Cl9 Cs3 Na1 Sc2 (#164); r²SCAN+rVV10; volume 27.9 Å³/atom
Ga1 In1 Sr3 (#12); r²SCAN; electrons per atom (filled shells, In 5s) 1.6; band centre from the Fermi level (filled shells, In 5s) -5.11 eV; electrons per atom (filled shells, In 5p) 3.1; band centre from the Fermi level (filled shells, In 5p) -1.02 eV; electrons per atom (filled shells, Ga 4s) 1.5; band centre from the Fermi level (filled shells, Ga 4s) -5.73 eV
Cd3 S1 Se1 Te1 (#44); PBEsol; hole mass (harmonic mean over directions) 0.146 m_e
amorphous Se-As-Te (35 at.% As and 24 at.% Te, balance Se); r²SCAN with HSE06's shift (remark: a learned potential made the glass; this method failed a lab check: Tauc gap, between like materials); calculated Tauc gap 1.05 eV
KEuPO4 (Pnma); r²SCAN; site moments (Eu) 6.80 μB
AlCrSbO6 (P42nm); r²SCAN+U; net magnetic moment 0.00 μB/atom
cubic Laves phase PuRu$_2$, v$_\text{Pu}^{0}$, 24-atom cell, Ru-rich; PBEsol; formation energy 3.13 eV
Pnma Fe3C(010) on P42/mnm GeO2(101); r²SCAN+rVV10; shortest distance across 1.87 Å; interface dipole -0.97 eV